DFT results

At the r²SCAN+rVV10 with HSE06 band edges level, In on Sn's site in ilmenite-type TiSnO3 in R-3 (remark: further charges may be stable) shows a trap level Et − Ev (0/−1) of 0.24 eV and a trap depth Ec − Et (0/−1) of 1.65 eV. At the DD-RSH-CAM level, hydrogen at an interstitial site in orthorhombic K3NbSe4 in Pnma, no. 62 shows a trap level Et − Ev (+1/0) of 2.14 eV, a trap depth Ec − Et (+1/0) of 1.44 eV, a trap level Et − Ev (0/−1) of 2.31 eV and a trap depth Ec − Et (0/−1) of 1.27 eV. According to DD-RSH-CAM, hydrogen at an interstitial site in monoclinic Mg4SnSe6 in Cc, no. 9 has a trap level Et − Ev (+1/−1) of 2.28 eV and a trap depth Ec − Et (+1/−1) of 1.04 eV. At the PBE0 level, a missing aluminum atom next to substitutional nitrogen on the oxygen site in corundum (aluminium oxide) (remark: N_O–v_Al(+2) can rearrange into a lower defect; N_O–v_Al(+1) can rearrange into a lower defect; N_O–v_Al can rearrange into a lower defect) shows a trap level Et − Ev (+2/+1) of 2.39 eV. According to hybrid DFT (HSE06), antisite germanium on the copper sublattice in wurtzite-stannite copper cadmium germanium sulfide in Pmn2_1, no. 31 (remark: further charges may be stable) has a trap level Et − Ev (+1/0) of 1.65 eV and a trap depth Ec − Et (+1/0) of 0.02 eV. At the DFT (r2SCAN) level, substitutional strontium on the zirconium site next to substitutional magnesium on the zirconium site in m-zirconium oxide (remark: the host may rearrange around Mg_Zr–Sr_Zr(-2)) shows a trap level Et − Ev (−2/−4) of 1.44 eV. According to PBE0, substitutional aluminum on the hafnium site next to substitutional aluminum on the hafnium site in o-hafnium dioxide in Pca2_1, no. 29 (remark: the host may rearrange around Al_Hf–Al_Hf(0)) has a trap level Et − Ev (0/−2) of 2.05 eV. At the hybrid DFT (HSE06) level, substitutional aluminum on the zinc site in triclinic ZnTaO3F in P-1, no. 2 (remark: further charges may be stable) shows a trap level Et − Ev (+1/0) of 5.26 eV and a trap depth Ec − Et (+1/0) of 0.71 eV. At the hybrid DFT (HSE06) level, substitutional cobalt on the hafnium site in triclinic CaHfTi2O7 in P-1, no. 2 (site 2i at 0.5 0.76 0.97) (remark: further charges may be stable) shows a trap level Et − Ev (+3/+2) of 0.66 eV, a trap depth Ec − Et (+3/+2) of 3.98 eV, a trap level Et − Ev (+2/−1) of 1.32 eV, a trap depth Ec − Et (+2/−1) of 3.31 eV, a trap level Et − Ev (−1/−2) of 1.75 eV and a trap depth Ec − Et (−1/−2) of 2.88 eV. At the r²SCAN+rVV10 with HSE06 band edges level, a sulfur interstitial in orthorhombic Ba2TiS4 in Pnma, no. 62 shows a trap level Et − Ev (+2/0) of 0.45 eV, a trap depth Ec − Et (+2/0) of 2.51 eV, a trap level Et − Ev (0/−2) of 2.54 eV and a trap depth Ec − Et (0/−2) of 0.42 eV. According to r²SCAN with HSE06 band edges, substitutional lithium on the magnesium site in rhombohedral ordered Mg0.5Hg0.5O in R-3m, no. 166 (remark: further charges may be stable) has a trap level Et − Ev (0/−1) of 0.76 eV and a trap depth Ec − Et (0/−1) of 2.45 eV. According to hybrid DFT (HSE06), a selenium interstitial in zinc(II) selenide (ZnSe) has a trap level Et − Ev (+1/0) of 0.49 eV and a trap depth Ec − Et (+1/0) of 1.92 eV. According to r²SCAN+rVV10 with HSE06 band edges, substitutional fluorine on the tellurium site in cubic ordered Mg0.75Zn0.25Te in P-43m, no. 215 has a trap level Et − Ev (+1/−1) of 1.96 eV and a trap depth Ec − Et (+1/−1) of 0.86 eV. According to r²SCAN with HSE06 band edges, Si on B's site in Cd2B2O5 in P-1 (site 2i at 0.33 0.33 0.66) has a trap level Et − Ev (+1/−1) of 3.97 eV and a trap depth Ec − Et (+1/−1) of 0.39 eV. At the r²SCAN with HSE06 band edges level, substitutional antimony on the tellurium site in double perovskite Ba2CaTeO6 shows a trap level Et − Ev (0/−1) of 1.09 eV and a trap depth Ec − Et (0/−1) of 4.14 eV. According to hybrid DFT (HSE06), a missing bismuth atom in skippenite (Bi2TeSe2) in R-3m, no. 166 (remark: further charges may be stable) has a trap level Et − Ev (+3/+1) of 0.23 eV, a trap depth Ec − Et (+3/+1) of 0.97 eV, a trap level Et − Ev (+1/−3) of 0.47 eV and a trap depth Ec − Et (+1/−3) of 0.73 eV.